compound; symmetry; method; result
DyRh2B2C; I4/mmm; r2SCAN; "states at the Fermi level per eV per atom of its element (Dy 5d) 0.24; states at the Fermi level per eV per atom of its element (Rh 4d) 0.52; states at the Fermi level per eV per atom of its element (B 2p) 0.15; states at the Fermi level per eV per atom of its element (C 2p) 0.28"
rock salt scandium bismuthide; -; r2SCAN+rVV10; "states at the Fermi level per eV per atom of its element (Sc 3d) 0.22; states at the Fermi level per eV per atom of its element (Bi 6s) 0.001; states at the Fermi level per eV per atom of its element (Bi 6p) 0.076"
La3Pd6Al2; Im-3m; r2SCAN; "states at the Fermi level per eV per atom of its element (La 5d) 0.56; states at the Fermi level per eV per atom of its element (La 4f) 0.063; states at the Fermi level per eV per atom of its element (Pd 4d) 0.10; states at the Fermi level per eV per atom of its element (Al 3p) 0.52"
Cr3CoIr4; I4/mmm; r2SCAN; "states at the Fermi level per eV per atom of its element (Cr 3d) 0.62; states at the Fermi level per eV per atom of its element (Co 3d) 0.98; states at the Fermi level per eV per atom of its element (Ir 5d) 0.60"
Ba2Ca2BiSbN; I4mm; r2SCAN+rVV10; states at the Fermi level per eV per atom of its element (N 2p) 0.80
La6N5; C2/m; r2SCAN; "states at the Fermi level per eV per atom of its element (La 5d) 0.47; states at the Fermi level per eV per atom of its element (La 4f) 0.047; states at the Fermi level per eV per atom of its element (N 2p) 0.042"
Cu5Al2Si; Pbam; r2SCAN; "states at the Fermi level per eV per atom of its element (Cu 3d) 0.091; states at the Fermi level per eV per atom of its element (Al 3p) 0.33; states at the Fermi level per eV per atom of its element (Si 3p) 0.30"
TiTaS3; P21/m; r2SCAN; "states at the Fermi level per eV per atom of its element (Ti 3d) 0.97; states at the Fermi level per eV per atom of its element (Ta 5d) 0.65; states at the Fermi level per eV per atom of its element (S 3p) 0.095"
La3Ge5; P-62c; r2SCAN; "states at the Fermi level per eV per atom of its element (La 5d) 0.35; states at the Fermi level per eV per atom of its element (La 4f) 0.044; states at the Fermi level per eV per atom of its element (Ge 4s) 0.018; states at the Fermi level per eV per atom of its element (Ge 4p) 0.12"
Zr3MnRu4; P4/mmm; r2SCAN; "states at the Fermi level per eV per atom of its element (Zr 4d) 0.27; states at the Fermi level per eV per atom of its element (Mn 3d) 0.29; states at the Fermi level per eV per atom of its element (Ru 4d) 0.36"
Ba6PdPtIn; P312; r2SCAN; "states at the Fermi level per eV per atom of its element (Ba 5d) 0.60; states at the Fermi level per eV per atom of its element (Pd 4d) 0.034; states at the Fermi level per eV per atom of its element (Pt 5d) 0.037; states at the Fermi level per eV per atom of its element (In 5s) 0.043; states at the Fermi level per eV per atom of its element (In 5p) 0.72"
ZrNiAl2; Cmcm; r2SCAN; "states at the Fermi level per eV per atom of its element (Zr 4d) 0.75; states at the Fermi level per eV per atom of its element (Ni 3d) 0.28; states at the Fermi level per eV per atom of its element (Al 3p) 0.15"
V2W2Cr; C2/m; r2SCAN; "states at the Fermi level per eV per atom of its element (V 3d) 0.67; states at the Fermi level per eV per atom of its element (W 5d) 0.26; states at the Fermi level per eV per atom of its element (Cr 3d) 0.45"
GaZr4N2S; P-6m2; r2SCAN; "states at the Fermi level per eV per atom of its element (Ga 4s) 0.016; states at the Fermi level per eV per atom of its element (Ga 4p) 0.22; states at the Fermi level per eV per atom of its element (Zr 4d) 0.56; states at the Fermi level per eV per atom of its element (N 2p) 0.061; states at the Fermi level per eV per atom of its element (S 3p) 0.049"
TiCrGaC; P-6m2; r2SCAN; "states at the Fermi level per eV per atom of its element (Ti 3d) 0.50; states at the Fermi level per eV per atom of its element (Cr 3d) 0.37; states at the Fermi level per eV per atom of its element (Ga 4s) 0.015; states at the Fermi level per eV per atom of its element (Ga 4p) 0.10; states at the Fermi level per eV per atom of its element (C 2p) 0.030"
Th3Ga2; P4/mbm; r2SCAN; "states at the Fermi level per eV per atom of its element (Th 6d) 1.08; states at the Fermi level per eV per atom of its element (Th 5f) 0.25; states at the Fermi level per eV per atom of its element (Ga 4s) 0.023; states at the Fermi level per eV per atom of its element (Ga 4p) 0.35"